Computed values

formula; space group; functional; remark; result
MnFe2Ni; R-3m; HISS; another spin order may be lower; magnetic moment per formula unit 11.14 μB
Mn3CoNi4; P4/mmm; r²SCAN+SOC; another spin order may be lower; magnetic moment 14.59 μB/formula unit
Cu₂InGaO₅; P6₃/mmc; DFT (LDA); -; net moment 0.00 μB/formula unit
CdMnSe₂; I4₁/amd; DFT-PBEsol; -; net magnetic moment 0.00 μB per formula unit
TlCdCrCl₆; P312; DFT-PBEsol; another spin order may be lower; magnetic moment 3.00 μB per formula unit
NaLiCdO₂; P3m1; DFT (r2SCAN); -; net moment per formula unit 0.00 μB
TiVCrN₃; P3m1; DFT-PBE; another spin order may be lower; magnetic moment per formula unit 2.43 μB
CsLiRu2As2; P4mm; r²SCAN+rVV10; -; net moment m per formula unit 0.00 μ_B
Rh2Ni3; I4/mmm; revTPSS; -; magnetic moment 3.59 μB/formula unit
VCr2AlO6; R3; hybrid DFT (HSE06); not the ground state; magnetic moment 8.0 μB per formula unit
Zr₃Ta₂C₂N₂; P3̄m1; DFT (r2SCAN); -; total spin moment 0.00 μB/formula unit
YFeO₃; R3̄c; vdW-DF-C09; other calculations of this phase find no net moment; magnetic moment 3.33 μB per formula unit
Sc₁₂Mg₃Zr; P4/mmm; DFT (r2SCAN); -; net moment 0.00 μB/formula unit
NaAlF₅; C2/c; DFT (r2SCAN); -; total magnetic moment 1.00 μB per formula unit
CoSi; Pmmn; DFT-PBE; -; total magnetic moment 0.44 μB per formula unit
TiCrSe₃; R3c; DFT (LDA); another spin order may be lower; magnetic moment 2.15 μB per formula unit